Calculated properties

r2SCAN+rVV10 gives CuRaN (space group P4/mmm) a unit cell volume (3 atoms) of 63.96 Å³ and a volume per atom of 21.32 Å³.
PBEsol gives Ni<sub>2</sub>MnSi (space group Fm-3m) a unit cell volume (Z = 4) of 177.5 Å³.
r2SCAN gives AlPdNiLa (space group P-3m1) a unit cell volume (8 atoms) of 157.6 Å³.
PET-OMat-S+D3(BJ) (machine-learned potential) predicts that ZrMgO<sub>3</sub> (space group I4/mcm) has a unit cell volume (Z = 4) of 249.4 Å³ and a volume per atom of 12.47 Å³.
rVV10 gives Cr<sub>2</sub>NiO<sub>4</sub> (space group Fd-3m) a unit cell volume of 584.1 Å³ and a number of atoms in the cell of 56.
r2SCAN+D3(BJ) gives LiSbS<sub>2</sub> (space group C2/c) a unit cell volume (16 atoms) of 327.3 Å³ and a volume per atom of 20.45 Å³.
PBEsol predicts that BiAg<sub>3</sub>Se<sub>4</sub> (space group C2/m) has a unit cell volume (16 atoms) of 355.2 Å³.
HSE06 predicts that GaMgTi (space group P6<sub>3</sub>/mmc) has a unit cell volume of 101.7 Å³ and a number of atoms in the cell of 6.
r2SCAN predicts that BeLiN (space group P2<sub>1</sub>3) has a unit cell volume of 92.16 Å³, a number of atoms in the cell of 12 and a volume per atom of 7.680 Å³.
r2SCAN+rVV10 predicts that GeSbTe<sub>3</sub> (space group R-3) has a unit cell volume (hexagonal axes, 30 atoms) of 981.3 Å³.
Stillinger-Weber (force field) gives Cd<sub>4</sub>SSe<sub>2</sub>Te (space group P-4m2) a unit cell volume of 227.2 Å³ and a number of atoms in the cell of 8.
r2SCAN predicts that ZnHf<sub>2</sub>N (space group P6<sub>3</sub>/mmc) has a unit cell volume of 124.0 Å³ and a number of atoms in the cell of 8.
LDA gives SnCu<sub>2</sub>Ag (space group Pm) a unit cell volume (8 atoms) of 118.7 Å³.
r2SCAN predicts that GdAu<sub>2</sub>S<sub>4</sub>O<sub>16</sub> (space group C2/m) has a unit cell volume of 648.6 Å³ and a number of atoms in the cell of 46.
r2SCAN gives Al<sub>3</sub>Ca<sub>2</sub> (space group Fdd2) a unit cell volume (Z = 8) of 975.6 Å³ and a volume per atom of 24.39 Å³.
r2SCAN predicts that ZrBi<sub>3</sub>Na<sub>3</sub>S<sub>8</sub> (space group R-3m) has a unit cell volume (hexagonal axes, Z = 3) of 1113 Å³ and a volume per atom of 24.74 Å³.
r2SCAN gives Ca2LuInTe4 (space group Cmmm) a unit cell volume (Z = 2) of 525.3 Å³.
r2SCAN+rVV10 gives Zn<sub>3</sub>WAs<sub>4</sub> (space group P-1) a unit cell volume of 615.4 Å³, a number of atoms in the cell of 32 and a volume per atom of 19.23 Å³.
r2SCAN gives Nb<sub>10</sub>Ge<sub>7</sub> (space group P-31m) a unit cell volume of 284.5 Å³, a number of atoms in the cell of 17 and a volume per atom of 16.74 Å³.
PBE predicts that Bi<sub>3</sub>Ag<sub>2</sub> (space group P-3m1) has a unit cell volume of 140.5 Å³, a number of formula units Z of 1 and a volume per atom of 28.10 Å³.
r2SCAN predicts that InCu<sub>2</sub>BaS<sub>4</sub> (space group I-42m) has a unit cell volume (Z = 2) of 356.5 Å³.
r2SCAN+rVV10 predicts that NiMnTiHfSi<sub>2</sub> (space group P2<sub>1</sub>/m) has a unit cell volume of 169.7 Å³ and a number of formula units Z of 2.
HSE12s predicts that HfMo5Ga2 (space group P-4m2) has a unit cell volume (8 atoms) of 124.6 Å³ and a volume per atom of 15.57 Å³.
PET-OMat-S (machine-learned potential) predicts that CuPt (space group Pm-3m) has a unit cell volume (2 atoms) of 27.46 Å³.